Formula & Symmetry & Functional & Result \\
\hline
D022 titanium trialuminide & - & DFT (LDA) & cell volume V 121.4 Å³; number of formula units Z 2 \\
Nb4Cu3 & P6/mmm & DFT (LDA) & unit-cell volume 101.7 Å³; number of atoms in the cell 7 \\
Cu$_{8}$Sn$_{3}$GeS$_{12}$ & P1 & B3LYP & cell volume V 505.4 Å³; number of formula units Z 1 \\
Ru-Rh-Al compound RuRh$_{2}$Al$_{3}$ & P4/mmm & PET-OMat-S (machine-learned potential) & conventional cell volume (6 atoms) 81.03 Å³; volume per atom 13.50 Å³ \\
ordered CdSe$_{0.25}$Te$_{0.25}$S$_{0.5}$ & Amm2 & PET-OMat-S+D3(BJ) (machine-learned potential) & unit cell volume 452.8 Å³; number of atoms in the cell 16 \\
SrAgAs & P-62m & DFT-r2SCAN & unit cell volume (9 atoms) 214.6 Å³ \\
ordered Zn$_{0.75}$Hg$_{0.25}$S & Pmm2 & DFT-r2SCAN & volume of the conventional unit cell 168.0 Å³; number of atoms in the cell 8; volume per atom 21.00 Å³ \\
HfSnO$_{4}$ (hafnium tin oxide) & I4$_{1}$/amd & DFT-PBE & cell volume V (Z = 4) 318.0 Å³ \\